Simulation summary

Al | DFT-r2SCAN | cell volume (4 atoms): 63.40 Å³
tetragonal Be2ZnHgS4 in P-42m | PET-OMAD-S (machine-learned potential) | cell volume: 142.4 Å³ | number of atoms in the cell: 8 | volume per atom: 17.80 Å³
δ-TaN | DFT-r2SCAN | cell volume: 85.43 Å³ | number of formula units Z: 4
trigonal Sr2Mg12Al7 in P-3 | DFT-r2SCAN | cell volume: 472.5 Å³ | number of formula units Z: 1
beta-InSe in P63/mmc | PBE+D3(BJ) | cell volume (Z = 4): 233.9 Å³
CdZn3Se3Te in P3m1 | DFT-HSE06 | cell volume: 207.7 Å³ | number of atoms in the cell: 8
α-PbO2 in Pbcn | PET-OMat-S+D3(BJ) (machine-learned potential) | cell volume (Z = 4): 168.7 Å³ | volume per atom: 14.06 Å³
BaMg4Ga2Si in P4/mmm | DFT-HSE06 | cell volume (8 atoms): 192.6 Å³ | volume per atom: 24.08 Å³
tetragonal LuCuNiGe2 in I-4m2 | DFT-r2SCAN | cell volume (Z = 2): 157.8 Å³
tetragonal LaCuTe2 in P-421m | SCAN0 | cell volume: 258.9 Å³ | number of formula units Z: 2 | volume per atom: 32.36 Å³
orthorhombic SbGa2NAs2 in Imm2 | SevenNet-l3i5 (machine-learned potential) | cell volume: 256.9 Å³ | number of atoms in the cell: 12
ScSCl in Pmmn | r2SCAN+rVV10 | cell volume (6 atoms): 137.9 Å³
cubic TiMnIrSn in F-43m | BLYP | cell volume (16 atoms): 254.9 Å³
In2AlP2Sb in Imm2 | DFT-PBEsol | cell volume: 317.5 Å³ | number of formula units Z: 2 | volume per atom: 26.46 Å³
cubic Sc3AlCl3 in Pm-3m | r2SCAN+rVV10 | cell volume: 150.6 Å³ | number of atoms in the cell: 7
orthorhombic ordered Hf0.6Zr0.4N in Immm | DFT-PBE | cell volume (20 atoms): 237.0 Å³ | volume per atom: 11.85 Å³